DFT results

At the r2SCAN, from the Fermi surface level, titanium(II) oxide (No. 221) shows a mean plasma frequency of 3.78 eV.
According to r2SCAN, from the Fermi surface, CsTi<sub>2</sub>Cu<sub>2</sub>As<sub>3</sub> (No. 115) has a mean plasma frequency of 1.99 eV.
At the r2SCAN, from the Fermi surface level, TiPtSi (Pnma) shows a mean plasma frequency of 1.10 eV.
At the r2SCAN, from the Fermi surface level, Nb3Te2 (I4/mmm) shows a mean plasma frequency of 4.30 eV.
At the r2SCAN, from the Fermi surface level, ScFeB2 (Pnma) shows a mean plasma frequency of 1.36 eV.
According to r2SCAN, from the Fermi surface, TaPt<sub>3</sub> (No. 51) has a mean plasma frequency of 2.91 eV.
At the r2SCAN, from the Fermi surface level, L12-ordered Fe<sub>3</sub>Pt shows a mean plasma frequency of 6.18 eV.
According to r2SCAN, from the Fermi surface, orthorhombic MnCoGe has a mean plasma frequency of 2.83 eV.
At the r2SCAN, from the Fermi surface level, NiCuAl<sub>2</sub> (No. 225) shows a mean plasma frequency of 7.23 eV.
At the r2SCAN, from the Fermi surface level, PtIrSe<sub>4</sub> (No. 10) shows a mean plasma frequency of 3.73 eV.
According to r2SCAN, from the Fermi surface, Th<sub>3</sub>In<sub>5</sub> (No. 63) has a mean plasma frequency of 2.50 eV.
According to r2SCAN+rVV10, from the Fermi surface, PdSeBr (P42/mmc) has a mean plasma frequency of 4.38 eV.
According to PBE, from the Fermi surface, La<sub>3</sub>In (No. 194) has a mean plasma frequency of 2.89 eV.
According to r2SCAN+rVV10, from the Fermi surface, Nd<sub>2</sub>SbTe<sub>3</sub> (No. 11) has a mean plasma frequency of 4.34 eV.
At the r2SCAN, from the Fermi surface level, HfNiSi<sub>3</sub> (No. 65) shows a mean plasma frequency of 3.44 eV.
According to r2SCAN, from the Fermi surface, TiGeSb (No. 129) has a mean plasma frequency of 4.04 eV.
At the r2SCAN, from the Fermi surface level, Mn<sub>3</sub>B<sub>4</sub> (No. 71) shows a mean plasma frequency of 3.88 eV.
At the r2SCAN, from the Fermi surface level, Ti<sub>5</sub>CoGa<sub>4</sub> (No. 123) shows a mean plasma frequency of 3.53 eV.
At the r2SCAN, from the Fermi surface level, NbFeRh<sub>2</sub> (No. 123) shows a mean plasma frequency of 4.75 eV.
According to r2SCAN, from the Fermi surface, SrPtP (No. 198) has a mean plasma frequency of 1.38 eV.
According to r2SCAN, from the Fermi surface, NaLaNi<sub>3</sub>As<sub>3</sub>O (No. 129) has a mean plasma frequency of 3.80 eV.
At the r2SCAN+rVV10, from the Fermi surface level, Nb<sub>6</sub>C<sub>3</sub>P<sub>2</sub>Cl<sub>2</sub> (No. 164) shows a mean plasma frequency of 3.96 eV.
According to PBE, from the Fermi surface, ReAgAl (No. 129) has a mean plasma frequency of 4.02 eV.
According to r2SCAN, from the Fermi surface, TiAu<sub>4</sub> (No. 87) has a mean plasma frequency of 2.79 eV.
At the r2SCAN, from the Fermi surface level, ZrZnGe (No. 139) shows a mean plasma frequency of 4.13 eV.
At the r2SCAN, from the Fermi surface level, TiFeGe (No. 216) shows a mean plasma frequency of 2.16 eV.
At the r2SCAN+rVV10, from the Fermi surface level, Ti2GaO (P63/mmc) shows a mean plasma frequency of 2.77 eV.
At the r2SCAN, from the Fermi surface level, Mn<sub>3</sub>SnN antiperovskite shows a mean plasma frequency of 2.74 eV.
At the r2SCAN+rVV10, from the Fermi surface level, Nb<sub>4</sub>CoP (No. 124) shows a mean plasma frequency of 2.39 eV.
At the r2SCAN, from the Fermi surface level, Hg<sub>2</sub>TaS<sub>2</sub> (No. 166) shows a mean plasma frequency of 2.92 eV.
According to r2SCAN, from the Fermi surface, Pb<sub>5</sub>Hg<sub>2</sub>Pd<sub>4</sub>Se<sub>5</sub> (No. 123) has a mean plasma frequency of 2.23 eV.
At the r2SCAN, from the Fermi surface level, Ir<sub>3</sub>PtB (No. 156) shows a mean plasma frequency of 6.04 eV.